{"formula": "MnCoO4", "sg": "Cmmm", "xc": "r2SCAN, harmonic", "upper-to-lower edge frequency ratio of the lowest phonon band gap (r2SCAN, 1 if no gap)": 1.17, "zero-point energy (r2SCAN) [meV atom⁻¹]": 83.8, "phonon entropy at 298 K calculated with r2SCAN [J/(mol K)]": 77.4}
{"formula": "ScKS2", "sg": "R-3m", "case": "element: K", "xc": "r2SCAN+rVV10, harmonic", "upper-to-lower edge frequency ratio of the lowest phonon band gap (r2SCAN, 1 if no gap)": 1, "zero-point energy (r2SCAN) [meV atom⁻¹]": 37.5, "phonon entropy at 298 K calculated with r2SCAN [J/(mol K)]": 114.4, "Cv (r2SCAN, harmonic, T = 298 K) [J/(mol K)]": 91.6, "K phonon band center from r2SCAN [cm-1]": 137, "RMS displacement of K along one axis at 298 K (r2SCAN+rVV10) [Å]": 0.114}
{"formula": "Os2TcZr3", "sg": "P-3m1", "xc": "r2SCAN, harmonic", "upper-to-lower edge frequency ratio of the lowest phonon band gap (r2SCAN, 1 if no gap)": 1, "zero-point energy (r2SCAN) [meV atom⁻¹]": 31.6, "phonon entropy at 298 K calculated with r2SCAN [J/(mol K)]": 191.4}
{"formula": "Ta3NTe3", "sg": "P63/m", "case": "element: Te", "xc": "r2SCAN, harmonic", "upper-to-lower edge frequency ratio of the lowest phonon band gap (r2SCAN, 1 if no gap)": 1.13, "zero-point energy (r2SCAN) [meV atom⁻¹]": 29.8, "phonon entropy at 298 K calculated with r2SCAN [J/(mol K)]": 250.6, "Te phonon band center from r2SCAN [cm-1]": 142, "r²SCAN average force constant of tellurium [N/m]": 169, "1D u_rms(Te) at 0 K (r2SCAN) [Å]": 0.0332}
{"formula": "Cs2PoSeS", "sg": "Imm2", "xc": "r2SCAN, harmonic", "upper-to-lower edge frequency ratio of the lowest phonon band gap (r2SCAN, 1 if no gap)": 1.14, "zero-point energy (r2SCAN) [meV atom⁻¹]": 16.6, "phonon entropy at 298 K calculated with r2SCAN [J/(mol K)]": 253.5}
{"formula": "AuLi3N4", "sg": "P-3m1", "xc": "r2SCAN, harmonic", "upper-to-lower edge frequency ratio of the lowest phonon band gap (r2SCAN, 1 if no gap)": 3.61, "zero-point energy (r2SCAN) [meV atom⁻¹]": 76.8, "phonon entropy at 298 K calculated with r2SCAN [J/(mol K)]": 166.4, "Cv (r2SCAN, harmonic, T = 298 K) [J/(mol K)]": 152.8}
{"formula": "NiZnNa2O4", "sg": "P2/c", "xc": "r2SCAN, harmonic", "upper-to-lower edge frequency ratio of the lowest phonon band gap (r2SCAN, 1 if no gap)": 1, "zero-point energy (r2SCAN) [meV atom⁻¹]": 64.0, "phonon entropy at 298 K calculated with r2SCAN [J/(mol K)]": 145.6}
{"formula": "CaN8", "sg": "Im-3m", "xc": "r2SCAN, harmonic", "upper-to-lower edge frequency ratio of the lowest phonon band gap (r2SCAN, 1 if no gap)": 1.1, "zero-point energy (r2SCAN) [meV atom⁻¹]": 91.3, "phonon entropy at 298 K calculated with r2SCAN [J/(mol K)]": 217.8}
{"formula": "CaIrH3", "sg": "Pm-3m", "case": "element: Ir", "xc": "r2SCAN, harmonic", "upper-to-lower edge frequency ratio of the lowest phonon band gap (r2SCAN, 1 if no gap)": 2.69, "zero-point energy (r2SCAN) [meV atom⁻¹]": 113.9, "phonon entropy at 298 K calculated with r2SCAN [J/(mol K)]": 80.0, "Ir phonon band center from r2SCAN [cm-1]": 110, "r²SCAN average force constant of iridium [N/m]": 189, "1D u_rms(Ir) at 0 K (r2SCAN) [Å]": 0.0304}
{"formula": "Ca3NaSbO6", "sg": "R-3c", "case": "element: Sb", "xc": "r2SCAN, harmonic", "upper-to-lower edge frequency ratio of the lowest phonon band gap (r2SCAN, 1 if no gap)": 1.06, "zero-point energy (r2SCAN) [meV atom⁻¹]": 60.0, "phonon entropy at 298 K calculated with r2SCAN [J/(mol K)]": 222, "Sb phonon band center from r2SCAN [cm-1]": 249, "r²SCAN average force constant of antimony [N/m]": 633, "1D u_rms(Sb) at 0 K (r2SCAN) [Å]": 0.0287}
{"formula": "Al3RhSc2", "sg": "R-3m", "xc": "r2SCAN, harmonic", "upper-to-lower edge frequency ratio of the lowest phonon band gap (r2SCAN, 1 if no gap)": 1, "zero-point energy (r2SCAN) [meV atom⁻¹]": 41.2, "phonon entropy at 298 K calculated with r2SCAN [J/(mol K)]": 160.2}
{"formula": "CuLiSe", "sg": "P4/nmm", "case": "element: Cu", "xc": "r2SCAN, harmonic", "upper-to-lower edge frequency ratio of the lowest phonon band gap (r2SCAN, 1 if no gap)": 1.04, "zero-point energy (r2SCAN) [meV atom⁻¹]": 29.8, "phonon entropy at 298 K calculated with r2SCAN [J/(mol K)]": 107.1, "Cu phonon band center from r2SCAN [cm-1]": 98, "r²SCAN average force constant of copper [N/m]": 43, "1D u_rms(Cu) at 0 K (r2SCAN) [Å]": 0.0569}
{"formula": "GaAcBaO4", "sg": "I4mm", "xc": "r2SCAN, harmonic", "upper-to-lower edge frequency ratio of the lowest phonon band gap (r2SCAN, 1 if no gap)": 1, "zero-point energy (r2SCAN) [meV atom⁻¹]": 49.4, "phonon entropy at 298 K calculated with r2SCAN [J/(mol K)]": 178.5}
{"formula": "LuRh2Ge2", "sg": "I4/mmm", "case": "element: Lu", "xc": "r2SCAN, harmonic", "upper-to-lower edge frequency ratio of the lowest phonon band gap (r2SCAN, 1 if no gap)": 1.1, "zero-point energy (r2SCAN) [meV atom⁻¹]": 30.4, "phonon entropy at 298 K calculated with r2SCAN [J/(mol K)]": 175.0, "Lu phonon band center from r2SCAN [cm-1]": 75, "r²SCAN average force constant of lutetium [N/m]": 62, "1D u_rms(Lu) at 0 K (r2SCAN) [Å]": 0.0367}